Calculated properties

WTeS/MoSSe heterobilayer by r²SCAN+rVV10 => interface binding energy 17.75 meV/Å², vdW gap width 3.444 Å, dipole-induced potential step at the interface 0.048 eV
Mo$_{0.75}$W$_{0.25}$Te$_{2}$/MgAl$_{2}$Se$_{4}$ heterobilayer by r²SCAN+rVV10 => interface binding energy 13.96 meV/Å², vdW gap width 3.781 Å, dipole-induced potential step at the interface 0.094 eV
SnSe/GaSe heterobilayer by r²SCAN+rVV10 => interface binding energy 16.68 meV/Å², vdW gap width 3.416 Å, dipole-induced potential step at the interface 0.062 eV
Mo0.5W0.5S2 on WTeS by r²SCAN+rVV10 => interface binding energy 17.95 meV/Å², vdW gap width 3.379 Å, dipole-induced potential step at the interface -0.026 eV
HfS$_{2}$/Mo$_{0.75}$W$_{0.25}$S$_{2}$ heterobilayer by r²SCAN+rVV10 => interface binding energy 15.9 meV/Å², vdW gap width 3.33 Å, dipole-induced potential step at the interface 0.0253 eV
WTeS/HgI$_{2}$ heterobilayer by r²SCAN+rVV10 => interface binding energy 11.53 meV/Å², vdW gap width 3.507 Å, dipole-induced potential step at the interface -0.002 eV
CdI$_{2}$/BiBrTe heterobilayer by r²SCAN+rVV10 => interface binding energy 10.11 meV/Å², vdW gap width 3.786 Å, dipole-induced potential step at the interface -0.053 eV
PtSSe/PtTeSe heterobilayer by r²SCAN+rVV10 => interface binding energy 15.29 meV/Å², vdW gap width 3.385 Å, dipole-induced potential step at the interface -0.119 eV
PtSTe/PbI$_{2}$ heterobilayer by r²SCAN+rVV10 => interface binding energy 10.72 meV/Å², vdW gap width 3.838 Å, dipole-induced potential step at the interface 0.032 eV
PbBi$_{2}$Te$_{4}$/SnS$_{2}$ heterobilayer by r²SCAN+rVV10 => interface binding energy 13.21 meV/Å², vdW gap width 3.385 Å, dipole-induced potential step at the interface -0.168 eV
ZrSe$_{3}$/ZrSe$_{2}$ heterobilayer by r²SCAN+rVV10 => interface binding energy 14.89 meV/Å², vdW gap width 3.477 Å, dipole-induced potential step at the interface -0.097 eV
MoSeS/MoTeSe heterobilayer by r²SCAN+rVV10 => interface binding energy 17.47 meV/Å², vdW gap width 3.417 Å, dipole-induced potential step at the interface 0.05 eV